Simulation summary

Q: What does r²SCAN give for orthorhombic scandium rhodium antimonide (ScRh2Sb2) (Pmmn, no. 59)?
A: The absorption of a small sphere in water (400 to 700 nm) is 15 μm²/μm³ and the absorption of a small sphere in water (700 to 1350 nm) is 5.6 μm²/μm³.

Q: What does r²SCAN give for hexagonal Ca5Sn3 intermetallic (P6_3/mcm, no. 193)?
A: The absorption of a small sphere in water (400 to 700 nm) is 21 μm²/μm³ and the absorption of a small sphere in water (700 to 1350 nm) is 5.9 μm²/μm³.

Q: What does r²SCAN give for Sc2Mg5In (Amm2)?
A: The absorption of a small sphere in water (400 to 700 nm) is 19 μm²/μm³ and the absorption of a small sphere in water (700 to 1350 nm) is 4.8 μm²/μm³.

Q: What does r²SCAN give for tetragonal Zr2PdZn intermetallic (I4/mmm, no. 139)?
A: The absorption of a small sphere in water (400 to 700 nm) is 23 μm²/μm³ and the absorption of a small sphere in water (700 to 1350 nm) is 4.3 μm²/μm³.

Q: What does r²SCAN give for monoclinic Mg6AgGa2 intermetallic (C2/m, no. 12)?
A: The absorption of a small sphere in water (400 to 700 nm) is 6.6 μm²/μm³ and the absorption of a small sphere in water (700 to 1350 nm) is 1.7 μm²/μm³.

Q: What does r²SCAN give for rhombohedral Hf2CTe (R3m, no. 160)?
A: The absorption of a small sphere in water (400 to 700 nm) is 14 μm²/μm³ and the absorption of a small sphere in water (700 to 1350 nm) is 5.6 μm²/μm³.

Task: estimate the r²SCAN result for hexagonal Rh6CaSi3As (P-6m2, no. 187).
Answer: absorption of a small sphere in water (400 to 700 nm) 14 μm²/μm³ and absorption of a small sphere in water (700 to 1350 nm) 4.7 μm²/μm³

Task: estimate the r²SCAN result for YHf2Zn6 (P6/mmm).
Answer: absorption of a small sphere in water (400 to 700 nm) 20 μm²/μm³ and absorption of a small sphere in water (700 to 1350 nm) 6.4 μm²/μm³